Computed values

At the r²SCAN level, ZnVSrF6 (No. 149) shows an electron effective mass m* of 0.57 m0.
According to r²SCAN, PuO2H2Cl (No. 11) has a hole effective mass along b of 36 m0.
According to r2SCAN with HSE06 band edges, nitrogen substituting for oxygen (NO) in PbUO8Se2 (No. 26) (site 4c at 0.35 0.35 0.61) has a zero-phonon energy for electron capture at a centre of charge 0 of 2.13 eV, an E_rel (e⁻ capture at q = 0) of 1.02 eV, a ⟨ħω⟩ (e⁻ capture, initial q = 0) of 48 meV, a Huang–Rhys factor S (lower bound, electron capture, q = 0) of 21.0, a classical barrier height Eb for radiationless electron capture at defect charge 0 of 0.31 eV and an emission peak energy for radiative electron capture in charge state 0 of 1.12 eV.
According to r²SCAN, Pt6Ca2As (No. 12) has a shear modulus μ of 51.6 GPa, a Young's modulus of 139 GPa, a Poisson's ratio (μ) of 0.35, a calculated density of 13.6 g/cm³, a bulk modulus B of 152 GPa and an AU of 0.67.
At the r²SCAN level, Ru2YbGe2 (No. 139) shows a resistivity–mean free path product along the worst axis of 26.3 ×10⁻¹⁶ Ω m².
According to GW (G0W0@r2SCAN), SnCdAg2Se2S2 (No. 42) has a quasiparticle weight at the valence band maximum of 0.70 and a renormalisation factor Z at the conduction-band minimum of 0.72.
According to PBEsol+DMFT, CoIrHfSc (No. 216) has a maximum long-time d-shell magnetic moment in the paramagnetic phase of 0.666 Bohr magnetons, a maximum instantaneous local moment of a d shell of 1.517 Bohr magnetons and a ratio of the quasiparticle effective mass to the band mass of 1.974.
According to r²SCAN, Zr14Al28C35N (R3) (no spin) has a calculated density of 4.43 g/cm³, a cohesive energy of the solid of 6.29 eV per atom and a DOS at the Fermi level of 0.084 per eV per atom.
According to r²SCAN, Ag3Pd6Ge (No. 12) has a theoretical energy gap of 0.0 eV.
At the r2SCAN+rVV10 with dielectric-dependent hybrid r2SCAN band edges level, the CuInTe2 (001)/CdSnAs2 (100) heterojunction, lattice match 2 (remark: not checked against measurements) shows a valence band offset (CuInTe2 relative to CdSnAs2) of 0.47 eV and a conduction band offset (CuInTe2 relative to CdSnAs2) of 1.06 eV.
According to r2SCAN+rVV10, C2H6O (No. 7) has an electron effective mass along b of 1.8 m0, a me* at 18° from [101] of 2.1 m0 and a me* at 7° from [10−1] of 12 m0.
At the GGA-PBEsol level, SnCoRh2 (No. 139) shows a current-weighted electron mean free path at room temperature of 15 nm and a net majority-spin polarisation of the electric current of 74 %.
At the PBE0 level, oxygen substituting for nitrogen complexed with gallium substituting for aluminum (ON–GaAl) in w-aluminum nitride shows a complex binding energy ((Ga_{Al}–O_{N})^{•} formed from Ga_{Al}^{×} + O_{N}^{•}, positive if bound) of 0.00 eV and a complex binding energy ((Ga_{Al}–O_{N})′ formed from Ga_{Al}^{×} + O_{N}′, positive if bound) of 1.16 eV.
According to r²SCAN, Au2Na4SbAs (No. 38) has a main component Vzz of the EFG tensor at Sb of -13.4 ×10²¹ V/m², an EFG asymmetry parameter η at the Sb site of 0.34, a size of the Sb NMR quadrupolar coupling CQ of 176 MHz, a highest pure quadrupole resonance frequency of antimony of 51.6 MHz, a main component Vzz of the EFG tensor at As of -9.43 ×10²¹ V/m² and an EFG asymmetry parameter η at the As site of 0.11.
At the r²SCAN level, RhY3O6 (No. 148) shows a root-mean-square displacement of yttrium along the c axis at 298 K of 0.073 Å, a root-mean-square displacement of yttrium perpendicular to the c axis at 298 K of 0.064 Å, a root-mean-square displacement of rhodium along the c axis at 298 K of 0.061 Å, a root-mean-square displacement of rhodium perpendicular to the c axis at 298 K of 0.054 Å, a root-mean-square displacement of oxygen along the c axis at 298 K of 0.084 Å and a root-mean-square displacement of oxygen perpendicular to the c axis at 298 K of 0.075 Å.
According to r²SCAN, Nb6SrK2Cl18 (No. 148) has a root-mean-square displacement of potassium along the c axis at 298 K of 0.249 Å, a root-mean-square displacement of potassium perpendicular to the c axis at 298 K of 0.216 Å, a root-mean-square displacement of strontium along the c axis at 298 K of 0.124 Å, a root-mean-square displacement of strontium perpendicular to the c axis at 298 K of 0.124 Å, a root-mean-square displacement of niobium along the c axis at 298 K of 0.099 Å and a root-mean-square displacement of niobium perpendicular to the c axis at 298 K of 0.102 Å.
According to r2SCAN+rVV10, C8H16FeN4Na2O4S2 (No. 14) has a C46 of -0.9 GPa.
According to DFT-LDA, Ga2AlP2As (P3m1) has a theoretical energy gap of 1.3 eV.
According to r²SCAN, GaPa2C2 (No. 139) has an E_form of -0.4 eV per atom.
According to r2SCAN with HSE06 band edges, Ga on Be's site in BeSeO3·H2O (P212121) (remark: further charges may be stable) has a zero-phonon line for hole capture in charge state -1 of 3.61 eV, a lattice relaxation energy for hole capture by the -1 charge state of 1.69 eV, an avg. phonon energy (h⁺ capture at q = -1) of 65 meV, a classical energy barrier for hole capture by multiphonon emission at charge -1 of 0.54 eV, an emission peak energy for radiative hole capture in charge state -1 of 1.92 eV and a PL band width W(300 K) for hole capture by the -1 state of 0.85 eV.
At the GGA-PBEsol level, rhodium substituting for cobalt (RhCo) in CoMgGe (No. 129) (1 in 8) shows a N(E) within ~0.4 eV of EF of 0.585 states/eV per atom.
According to r²SCAN, AlZn6AgBa2 (No. 12) has a bulk modulus B of 48 GPa.
At the r2SCAN+U level, Co(VO)2(PO4)2 (P21/c) shows a bulk modulus B of 107 GPa.
According to r2SCAN+U+rVV10, C6H13Cl2Fe2NO11 (No. 9) has a theoretical smallest direct gap of 2.72 eV.
At the r2SCAN+U level, LaCrIrO6 (P-31c) shows a main component Vzz of the EFG tensor at La of -7.47 ×10²¹ V/m², an EFG asymmetry parameter η at the La site of 0.00, a size of the La NMR quadrupolar coupling CQ of 37.2 MHz, a highest pure quadrupole resonance frequency of lanthanum of 7.97 MHz, a main component Vzz of the EFG tensor at Cr of 0.56 ×10²¹ V/m² and an EFG asymmetry parameter η at the Cr site of 0.00.
At the r²SCAN level, Magnéli phase V8O15 shows a percentage of the positive CTE contribution offset by negative-Grüneisen modes at room temperature (r2SCAN) of 0.00 %, an αV/3 at room temperature (r2SCAN, full QHA) of 7.4 ppm/°C and an isochoric thermal pressure coefficient γV over the range 300 to 1000 K from r²SCAN of 4.96 MPa/K.
According to r2SCAN+rVV10, Au2Sr3As4 (No. 12) has a ⟨ε2^inter⟩ (800–2500 nm) of 18.
At the r²SCAN level, Co3Zr2 (No. 71) shows a main component Vzz of the EFG tensor at Zr of -4.16 ×10²¹ V/m², an EFG asymmetry parameter η at the Zr site of 0.02, a size of the Zr NMR quadrupolar coupling CQ of 17.7 MHz and a highest pure quadrupole resonance frequency of zirconium of 5.31 MHz.
At the r²SCAN level, L21 AlCo2Nb (+1.5% shear strain between [001] and [110]) shows a frequency of the lowest Γ-point optical mode (negative values denote imaginary frequencies) of 219.2 cm-1.
At the r²SCAN level, the 193Ir Mössbauer resonance in IrNi2Te4 (No. 12) shows an isomer shift at Ir nuclei with respect to a metallic Ir absorber of -1.09 mm/s.
According to r2SCAN+rVV10, Hg3Tl2S4 (No. 15) has a C46 of 3.3 GPa.
At the r²SCAN level, Al6IrSr (No. 123) shows a resistivity–mean free path product along the worst axis of 24.7 ×10⁻¹⁶ Ω m².